Ge2ON2 [No. 44], at a temperature of 600 K
functional: r²SCAN
lattice thermal conductivity within one 100 nm grain (a): 23 W/(m K)
lattice thermal conductivity within one 100 nm grain (b): 13 W/(m K)
lattice thermal conductivity within one 100 nm grain (c): 12 W/(m K)

In3O2F5 [Pnma], at 300 K
functional: r²SCAN
lattice thermal conductivity within one 100 nm grain (a): 3.3 W/(m K)
lattice thermal conductivity within one 100 nm grain (b): 2.0 W/(m K)
lattice thermal conductivity within one 100 nm grain (c): 2.5 W/(m K)

MgAl2TeO6 [C2/c], at 300 K
functional: r²SCAN
lattice thermal conductivity within one 100 nm grain (a): 5.2 W/(m K)
lattice thermal conductivity within one 100 nm grain (b): 4.3 W/(m K)
lattice thermal conductivity within one 100 nm grain (c): 7.5 W/(m K)

SrInAlTe4 [No. 125], at a temperature of 600 K
functional: r2SCAN+rVV10
lattice thermal conductivity within one 100 nm grain (a): 0.60 W/(m K)
lattice thermal conductivity within one 100 nm grain (b): 0.60 W/(m K)
lattice thermal conductivity within one 100 nm grain (c): 0.93 W/(m K)

Pr2O2Te [No. 139], at a temperature of 300 K
functional: r²SCAN
lattice thermal conductivity within one 100 nm grain (a): 7.2 W/(m K)
lattice thermal conductivity within one 100 nm grain (b): 7.2 W/(m K)
lattice thermal conductivity within one 100 nm grain (c): 2.1 W/(m K)

Lu2GeO5 [No. 15], at a temperature of 300 K
functional: r²SCAN
lattice thermal conductivity within one 100 nm grain (a): 2.0 W/(m K)
lattice thermal conductivity within one 100 nm grain (b): 2.1 W/(m K)
lattice thermal conductivity within one 100 nm grain (c): 1.9 W/(m K)

AgCoO2 [No. 194], at a temperature of 300 K
functional: r2SCAN+U
lattice thermal conductivity within one 100 nm grain (a): 53 W/(m K)
lattice thermal conductivity within one 100 nm grain (b): 53 W/(m K)
lattice thermal conductivity within one 100 nm grain (c): 19 W/(m K)

CaYbH2Cl2 [P4mm], at 600 K
functional: r²SCAN
lattice thermal conductivity within one 100 nm grain (a): 1.5 W/(m K)
lattice thermal conductivity within one 100 nm grain (b): 1.5 W/(m K)
lattice thermal conductivity within one 100 nm grain (c): 0.50 W/(m K)

SrScRuO6 [No. 149], at a temperature of 300 K
functional: r²SCAN
remark: metallic, and in good metals electrons carry most of the heat; the lattice part leaves out scattering by electrons, so may be too high
lattice thermal conductivity within one 100 nm grain (a): 2.1 W/(m K)
lattice thermal conductivity within one 100 nm grain (b): 2.1 W/(m K)
lattice thermal conductivity within one 100 nm grain (c): 1.4 W/(m K)

KMgAs [No. 129], at a temperature of 300 K
functional: r2SCAN+rVV10
lattice thermal conductivity within one 100 nm grain (a): 4.7 W/(m K)
lattice thermal conductivity within one 100 nm grain (b): 4.7 W/(m K)
lattice thermal conductivity within one 100 nm grain (c): 1.6 W/(m K)

IrO2F [No. 9], at a temperature of 300 K
functional: r²SCAN
remark: metallic, and in good metals electrons carry most of the heat; the lattice part leaves out scattering by electrons, so may be too high
lattice thermal conductivity within one 100 nm grain (a): 11 W/(m K)
lattice thermal conductivity within one 100 nm grain (b): 11 W/(m K)
lattice thermal conductivity within one 100 nm grain (c): 14 W/(m K)

BaSeO3 [No. 11], at a temperature of 300 K
functional: r²SCAN
lattice thermal conductivity within one 100 nm grain (a): 1.8 W/(m K)
lattice thermal conductivity within one 100 nm grain (b): 1.6 W/(m K)
lattice thermal conductivity within one 100 nm grain (c): 1.3 W/(m K)